First-principles data

SrGaAlS4 (space group P4/nbm) was studied in r2SCAN+rVV10+SOC, where its volume of the conventional unit cell equals 326.4 Å³ and its number of formula units Z equals 2.

Within DFT (PBEsol), Ca5Au2 (space group C2/c) is found to have a unit cell volume (28 atoms) of 857.8 Å³.

Within r2SCAN meta-GGA, 2H-WSe2 (space group P63/mmc) is found to have a volume of the unit cell of 130.4 Å³, a number of formula units Z of 2 and a volume per atom of 21.74 Å³.

RhSe3 (space group C2/m) was studied in r2SCAN+D4, where its unit cell volume (16 atoms) equals 374.6 Å³.

V4W (space group R-3m) was studied in r2SCAN meta-GGA, where its cell volume V (hexagonal axes, 15 atoms) equals 207.4 Å³.

CuFeS2 (space group Pna21) was studied in r2SCAN meta-GGA, where its unit cell volume (16 atoms) equals 288.8 Å³.

CuV2O6 (space group P-1) was studied in DFT (PBEsol), where its cell volume V equals 113.9 Å³ and its number of atoms in the cell equals 9.

Within DFT (PBE), GaSc4Al2N7 (space group I4mm) is found to have a volume of the unit cell of 295.5 Å³ and a number of formula units Z of 2.

Within rigid-ion Morse (force field), Mg2TiO4 (dimagnesium titanate) (space group Pbam) is found to have a conventional cell volume (Z = 2) of 146.0 Å³.

Ca3TaO6 (space group C2/m) was studied in DFT (PBEsol), where its unit cell volume equals 269.5 Å³ and its number of formula units Z equals 2.

RhAuCd4 (space group P4/mmm) was studied in r2SCAN+SOC, where its cell volume (6 atoms) equals 131.7 Å³.

Ti3Nb4WC8 (space group I4/mmm) was studied in r2SCAN meta-GGA, where its conventional cell volume (Z = 2) equals 343.4 Å³.